Task: estimate the PET-OMAD-S (machine-learned potential) result for ordered Ga0.5Al0.5As (Pmm2, no. 25).
Answer: unit cell volume (12 atoms) 273.9 Å³ and volume per atom 22.82 Å³

Q: What does r²SCAN give for HfNi10ZnGa8 (I4/m, no. 87)?
A: The unit cell volume is 491.6 Å³ and the number of formula units Z is 2.